formula & method & Sommerfeld coefficient [mJ/(mol K²)] \\
\hline
YbCo2Zn20 (super-heavy fermion, ambient pressure) & experiment & 8000 \\
Tm (apparent low-temperature linear term, magnetically ordered state) & experiment & 22 \\
Tl (P63/mmc, α, A3) & experiment & 1.5 \\
Y2C3 (I-43d, Pu2C3 type) & experiment & 6.3 \\
Au (Fm-3m, fcc) & experiment & 0.75 \\
MnSi (P213, polycrystal, B20, magnetically ordered state, zero field) & experiment & 37 \\
C (graphite, natural crystal, fit below 1.2 K) & experiment & 0.014 \\
Pt0.5Ni0.5 (polycrystal, ordered layered, atomically ordered) & experiment & 12 \\
Ce7Rh3 (P63mc, Th7Fe3 type, high-temperature value, above magnetic transition) & experiment & 1120 \\
YbOs4Sb12 (filled skutterudite, nominal Yb content, fit 2-3.5 K, Yb2O3 impurity present) & experiment & 37 \\
Ag & experiment & 0.65 \\
CeCu2Si2 (approximate, heavy-fermion state) & experiment & 1000 \\